Within GGA-PBEsol, Y3Si5 on Si, La first, 1/3 Sn in plane 1, doped to 2.5 × 10²⁰ cm⁻³ is found to have a W_sep of 2.92 J/m² and a depth of the Fermi energy within the bands of the slab itself of 0.00 eV.

the TiC/HfO2/SiO2 heterostructure (t_HfO2 = 2.8 nm, t_SiO2 = 0.4 nm) whose cap, oxygen and contact planes respectively contain 3 Ta, 3 vacant site(s) and 4 vacant site(s) was studied in GGA-PBEsol, where its W_sep equals 10.4 J/m².

NiSi2 on Si, type A, doped to 3 × 10²⁰ cm⁻³ was studied in GGA-PBE, where its W_sep equals 2.25 J/m².